Calculated properties

## Rb3Sn2S2O8Cl3 (space group C2/m)
r²SCAN shifted to the HSE06 gap results
refractive index at 589 nm (at 22° from a): 1.73
refractive index at 589 nm (along b): 1.79
refractive index at 589 nm (at 28° from c): 1.79

## mercury tungstate (space group C2/c)
r2SCAN results
field gradient Vzz (W): -15.9 ×10²¹ V/m²
field gradient's asymmetry (W): 0.82

## niobium gallium carbide (Nb3GaC2) (space group P63/mmc)
r²SCAN, for the best-conducting or the mean polarisation results
remark: above a zero of ε1 at 0.40 eV that is too damped to count
energy of the lowest plasmon for the best-conducting or the mean polarisation: 18.50 eV

## Gd2ZnS2O14Te2 (space group P-1)
r2SCAN results
mean Bader basin volume (Gd): 14.3 Å³
mean Bader basin volume (Zn): 8.5 Å³
mean Bader basin volume (Te): 19.2 Å³
mean Bader basin volume (S): 3.5 Å³
mean Bader basin volume (O): 15.0 Å³